Simulation summary

crystal & symmetry & method & result & expt. \\
\hline
β-Pb3(PO4)2 & R-3m & r2SCAN+rVV10 shifted to the HSE06 gap & long-wavelength index of refraction 2.06; ε_inf 4.24; optical constant n at 589 nm 2.11; birefringence in the long-wavelength limit 0.022; birefringence at 589 nm 0.027; reciprocal dispersive power 32 & Pb3(PO4)2 (hexagonal): refractive index = 1.95 (at 589 nm) \\
Mn3CrSn2(PO4)6 & P1 & r2SCAN+U shifted to the HSE06 gap & long-wavelength index of refraction 1.89; ε_inf 3.58; optical constant n at 589 nm 1.28; birefringence in the long-wavelength limit 0.221; birefringence at 589 nm 0.912; photon energy at which the direct absorption coefficient reaches 1 μm⁻¹ 1.67 eV & - \\
BaGa2I8 & C2/m & r2SCAN+rVV10 shifted to the HSE06 gap & long-wavelength index of refraction 2.05; ε_inf 4.21; optical constant n at 589 nm 2.15; birefringence in the long-wavelength limit 0.064; birefringence at 589 nm 0.074; reciprocal dispersive power 13 & - \\
Li3AuS2 & Ibam & r2SCAN shifted to the HSE06 gap & long-wavelength index of refraction 2.30; ε_inf 5.31; optical constant n at 589 nm 2.43; birefringence in the long-wavelength limit 0.018; birefringence at 589 nm 0.044; reciprocal dispersive power 13 & - \\
Sc2Ti2O5S2 & I4/mmm & r2SCAN shifted to the HSE06 gap & long-wavelength index of refraction 2.56; ε_inf 6.57; optical constant n at 589 nm 2.74; birefringence in the long-wavelength limit 0.007; birefringence at 589 nm 0.025; photon energy at which the direct absorption coefficient reaches 1 μm⁻¹ 2.74 eV & - \\
LiCaVF6 & P312 & r2SCAN+U shifted to the HSE06 gap & long-wavelength index of refraction 1.47; ε_inf 2.15; optical constant n at 589 nm 1.48; birefringence in the long-wavelength limit 0.012; birefringence at 589 nm 0.013; reciprocal dispersive power 80 & - \\
NaLi2TiF8 & P2/m & r2SCAN shifted to the HSE06 gap & long-wavelength index of refraction 1.50; ε_inf 2.26; optical constant n at 589 nm 1.52; birefringence in the long-wavelength limit 0.143; birefringence at 589 nm 0.164; reciprocal dispersive power 37 & - \\
LaBi3S6 & P21/m & r2SCAN shifted to the HSE06 gap+SOC & long-wavelength index of refraction 3.24; ε_inf 10.5; optical constant n at 589 nm 3.98; birefringence in the long-wavelength limit 0.085; birefringence at 589 nm 0.227; photon energy at which the direct absorption coefficient reaches 1 μm⁻¹ 1.53 eV & - \\
Li4RuTcO6 & C2 & r2SCAN shifted to the HSE06 gap & long-wavelength index of refraction 2.44; ε_inf 5.97; optical constant n at 589 nm 2.80; birefringence in the long-wavelength limit 0.627; birefringence at 589 nm 0.930; photon energy at which the direct absorption coefficient reaches 1 μm⁻¹ 2.15 eV & - \\
ScPSe3S & P-1 & r2SCAN+rVV10 shifted to the HSE06 gap & long-wavelength index of refraction 2.63; ε_inf 6.92; optical constant n at 589 nm 2.90; birefringence in the long-wavelength limit 0.274; birefringence at 589 nm 0.378; photon energy at which the direct absorption coefficient reaches 1 μm⁻¹ 2.19 eV & - \\
LiAgPuF6 & P-31c & r2SCAN shifted to the HSE06 gap & long-wavelength index of refraction 1.60; ε_inf 2.56; optical constant n at 589 nm 1.63; birefringence in the long-wavelength limit 0.053; birefringence at 589 nm 0.059; reciprocal dispersive power 18 & - \\
ordered Hg0.5Zn0.5Te & Pmn2_1 & r2SCAN+rVV10 shifted to the HSE06 gap & long-wavelength index of refraction 3.02; ε_inf 9.14; optical constant n at 589 nm 3.35; birefringence in the long-wavelength limit 0.076; birefringence at 589 nm 0.121; photon energy at which the direct absorption coefficient reaches 1 μm⁻¹ 1.10 eV & - \\